Calculated properties

- trigonal AlInP2 (space group P3m1, No. 156): PBE unit-cell volume 93.95 Å³, number of formula units Z 1
- triclinic W4Se5STe2 (space group P1, No. 1): rVV10 unit cell volume 269.2 Å³, number of formula units Z 1
- ZnIn2Se4 (space group P-42m): PET-OMat-S (machine-learned potential) cell volume V (Z = 1) 198.6 Å³, volume per atom 28.37 Å³
- trigonal AlBAs2 (space group P-3m1, No. 164): LDA unit cell volume 136.1 Å³, number of atoms in the cell 8, volume per atom 17.01 Å³
- trigonal In3NiCu (space group P3m1, No. 156): r2SCAN+rVV10 volume of the conventional unit cell (5 atoms) 89.94 Å³, volume per atom 17.99 Å³
- La2YScO6 (space group P3m1): PBEsol cell volume V 139.7 Å³, number of atoms in the cell 10
- rhombohedral VCe3Rb4S8 (space group R-3m, No. 166): r2SCAN+rVV10 conventional cell volume (hexagonal axes) 1317 Å³, number of atoms in the cell 48
- trigonal MgAl2H8 (magnesium alanate) (space group P-3m1, No. 164): r2SCAN+rVV10 unit cell volume 134.1 Å³, number of atoms in the cell 11
- orthorhombic AlSc2N3 (space group Cmcm, No. 63): PET-OMat-S (machine-learned potential) conventional cell volume (24 atoms) 255.6 Å³
- Fe3Co2RhSi2 (space group P-4m2): r2SCAN cell volume 91.92 Å³, number of atoms in the cell 8, volume per atom 11.49 Å³
- hexagonal TaC (tantalum carbide) (space group P63/mmc, No. 194): MACE-MPA-0 (machine-learned potential) conventional cell volume (4 atoms) 52.50 Å³
- hexagonal PbTa3S6 (space group P63/mcm, No. 193): LDA unit cell volume (20 atoms) 412.7 Å³